DFT results

compound; symmetry; method; remark; result
fct CoPt; -; HSE12s; -; total spin moment per formula unit 2.58 μB
Mg30 Sn1 Te32; P-43m; r2SCAN+rVV10; -; total spin moment per formula unit 0.00 μB
Ni4 O15 Sr8; C2/m; DFT (r2SCAN); the magnetic order is undecided; magnetic moment per formula unit 2.50 μB
Ag1 Cu4 Ni2 Ru1; R-3m; DFT (r2SCAN); another spin order may be lower; magnetic moment 2.33 μB per formula unit
BaTiOF4; Pbcm; DFT (r2SCAN); -; net moment m per formula unit 0.00 Bohr magnetons
Br6 Cs2 Pb1; Fm-3m; HSEsol; -; total magnetic moment 0.00 μB per formula unit
Cl1 Cu1 La1 Nb2 O7; P4/mmm; DFT (PBEsol); -; magnetic moment per formula unit 0.48 μB
Zr3Zn; I4/mmm; DFT (PBEsol); -; total magnetic moment 0.00 μB/formula unit
Sc9Mg3O2; P-3m1; DFT (r2SCAN); -; total magnetic moment 0.00 μB per formula unit
BaAuPb; P-6m2; DFT (r2SCAN); -; magnetic moment 0.00 μB/formula unit
LiMnBi2; P4/nmm; DFT (PBE); not the ground state; total magnetic moment per formula unit 3.46 μB
Cr2IrSe5; C2/c; r2SCAN+rVV10; -; total magnetic moment 0.00 μB per formula unit
CsCl-type VMn; -; DFT (PBE); -; net magnetic moment 0.00 μB per formula unit
Ba1 Co1 Cu1 F6; C2; hybrid DFT (HSE06); other calculations of this phase find no net moment; net moment 4.00 μB/formula unit
Sc2CoIn; P4/mmm; hybrid DFT (HSE06); -; total magnetic moment 1.11 μB/formula unit
Eu3 In4 Si6; P-3m1; PBE+U; another spin order may be lower; total magnetic moment 21.12 μB per formula unit